| formula | space group | method | result |
|---|---|---|---|
| Mg4GeHfO8 | P3m1 | DFT (PBE) | unit cell volume 167.2 Å³; number of atoms in the cell 14 |
| Sn3Se7 | P-1, #2 | r2SCAN+rVV10 | unit cell volume (40 atoms) 1070 Å³ |
| FePt3Cu2 | Cmmm, #65 | EAM (force field) | unit cell volume 307.6 Å³; number of formula units Z 4 |
| Ga2MoO5 | P-1, #2 | DFT (r2SCAN) | unit cell volume (32 atoms) 361.0 Å³ |
| SrMg2Al2N4 | P4/m, #83 | DFT (r2SCAN) | unit cell volume 221.4 Å³; number of atoms in the cell 18 |
| MgGe2S2Se | Immm, #71 | DFT (r2SCAN) | unit cell volume 240.2 Å³; number of atoms in the cell 12 |
| CaRh3B2 | P6/mmm, #191 | DFT (r2SCAN) | unit cell volume 78.00 Å³; number of formula units Z 1; volume per atom 13.00 Å³ |
| La5O4(TeO3)2Cl3 | C2/m, #12 | DFT (r2SCAN) | unit cell volume 770.0 Å³; number of atoms in the cell 40 |
| LaScCu4 | P6/mmm, #191 | BEEF-vdW | unit cell volume (6 atoms) 112.2 Å³ |
| ordered Hf0.5Zr0.5NbO4 | P422, #89 | DFT (PBE) | unit cell volume 134.0 Å³; number of atoms in the cell 12 |
| TiCoRuAl | F-43m, #216 | DFT (r2SCAN) | unit cell volume (16 atoms) 207.0 Å³ |
| MgSnO3 | R32, #155 | MACE-MPA-0 (machine-learned potential) | unit cell volume (hexagonal axes) 349.0 Å³; number of atoms in the cell 30 |